DFT results

With r2SCAN + SOC, we obtain for free holes in F12Sb2Zn (P-1) (remark: The holes are so heavy that they may hop rather than move in bands, which the calculation assumes) a maximum S²σ/τ at 300 K of 9.3 ×10¹⁰ W/(m K² s), a maximum S²σ/τ at 600 K of 8.8 ×10¹⁰ W/(m K² s) and a maximum S²σ/τ at 900 K of 7.9 ×10¹⁰ W/(m K² s).
Calculations on electrons in rhombohedral Sb2Se3 (R-3m) with r2SCAN + SOC (remark: The undoped crystal's own electrons and holes change the coefficient by 10 μV/K or more up to 10¹⁸ per cm³ at 300 K, up to 10¹⁹ at 600 K and up to 10¹⁹ at 900 K, and the second set's often at heavier doping and lower temperature too. Those values, of which some even have their sign reversed, hang on the gap, and on giving electrons and holes the same relaxation time. r2SCAN usually makes a gap too narrow. HSE06 gives these bands a gap of 0.19 eV) yield a (PF/τ)_max (300 K, abs(S) ≥ 100 μV/K) of 1.4 ×10¹⁰ W/(m K² s) and a (PF/τ)_max (600 K, abs(S) ≥ 100 μV/K) of 9.3 ×10¹⁰ W/(m K² s).
Calculations on conduction electrons in CsF3Sn (Pnma) with r2SCAN + SOC yield a maximum S²σ/τ at 300 K of 11 ×10¹⁰ W/(m K² s), a maximum S²σ/τ at 600 K of 26 ×10¹⁰ W/(m K² s) and a maximum S²σ/τ at 900 K of 33 ×10¹⁰ W/(m K² s).
Calculations on free holes in Cu(C4H4N2)(SCN) (P21) with HSE06 + SOC yield a maximum S²σ/τ at 300 K of 9.2 ×10¹⁰ W/(m K² s), a maximum S²σ/τ at 600 K of 22 ×10¹⁰ W/(m K² s) and a maximum S²σ/τ at 900 K of 32 ×10¹⁰ W/(m K² s).